Calculated properties

Task: estimate the r²SCAN result for Ni5PdP2 (space group Immm).
Answer: Vzz at the P nucleus -3.64 ×10²¹ V/m² and P-site field-gradient asymmetry parameter 0.94

Task: estimate the r2SCAN+U result for InMnF₃ (space group #221).
Answer: Vzz at the Mn nucleus 0.00 ×10²¹ V/m², Vzz at the In nucleus 0.00 ×10²¹ V/m², Vzz at the F nucleus 5.54 ×10²¹ V/m² and F-site field-gradient asymmetry parameter 0.00